{"compound": "Ta₄IrPt₃Al₄", "space_group": "No. 38", "system": "at 10 GPa", "method": "DFT-PBEsol", "DOS near EF (about ±0.4 eV) [states/eV per atom]": 0.556}
{"compound": "YAl₆", "space_group": "No. 125", "system": "Oᵢ× defect, 28-atom cell", "method": "LAK", "DOS near EF (about ±0.4 eV) [states/eV per atom]": 0.248}
{"compound": "NbCoTe₂", "space_group": "No. 64", "method": "rVV10", "DOS near EF (about ±0.4 eV) [states/eV per atom]": 0.929}
{"compound": "MgTa2Pd9", "space_group": "P4/mmm", "system": "neutral Ta-on-Pd antisite (site 3 of 4), 24-atom cell", "method": "DFT-r2SCAN", "DOS near EF (about ±0.4 eV) [states/eV per atom]": 0.370}
{"compound": "Ti3AlCN", "space_group": "P-3m1", "method": "DFT-HSE06", "DOS near EF (about ±0.4 eV) [states/eV per atom]": 0.332}
{"compound": "Sc₇Cl₁₂", "space_group": "No. 148", "method": "mBEEF", "DOS near EF (about ±0.4 eV) [states/eV per atom]": 0.719}
{"compound": "Ba₃Mg₄Zn₄", "space_group": "No. 121", "system": "La_Ba defect, 1 in 9", "method": "DFT-PBEsol", "DOS near EF (about ±0.4 eV) [states/eV per atom]": 0.809}
{"compound": "C15 TiCr₂", "system": "Ca_Ti defect, 1 in 8", "method": "r2SCAN+rVV10", "DOS near EF (about ±0.4 eV) [states/eV per atom]": 0.862}
{"compound": "ordered Sr₀.₂₅Ca₀.₇₅Mg", "space_group": "No. 123", "system": "Vac_Ca× defect (site 1 of 3), 32-atom cell", "method": "DFT-PBEsol", "DOS near EF (about ±0.4 eV) [states/eV per atom]": 0.890}
{"compound": "Zr₄IrPt₇Ag₄", "space_group": "No. 12", "system": "close pair", "method": "HSEsol", "DOS near EF (about ±0.4 eV) [states/eV per atom]": 0.310}
{"compound": "Mg₇In₂Ga₂", "space_group": "No. 12", "method": "DFT-HSE06", "DOS near EF (about ±0.4 eV) [states/eV per atom]": 0.309}
{"compound": "VAlFe2", "space_group": "F222", "method": "MS-B86bl", "remark": "doubtful", "DOS near EF (about ±0.4 eV) [states/eV per atom]": 0.620, "spin polarisation in the vicinity of the Fermi level [%]": -32.88, "maximum local spin moment [μB]": 1.900}
{"compound": "Zr₂InN", "space_group": "No. 194", "method": "AM05", "DOS near EF (about ±0.4 eV) [states/eV per atom]": 0.397}
{"compound": "PuPd₂Si₂", "space_group": "No. 139", "method": "r2SCAN+SOC", "DOS near EF (about ±0.4 eV) [states/eV per atom]": 0.977, "maximum local spin moment [μB]": 4.815, "maximum absolute local orbital moment [μB]": 1.689}
{"compound": "Ca₂RhIr₃Sn₄", "space_group": "No. 115", "system": "Vac_Ir× defect (4-fold site), 30-atom cell", "method": "HISS", "DOS near EF (about ±0.4 eV) [states/eV per atom]": 0.364}
{"compound": "KRuO₄", "space_group": "No. 88", "system": "Cs_K defect, 1 in 4", "method": "WC", "DOS near EF (about ±0.4 eV) [states/eV per atom]": 0.575, "spin polarisation in the vicinity of the Fermi level [%]": 48.12, "net spin magnetic moment per cell [μB]": 3.995, "maximum local spin moment [μB]": 0.492}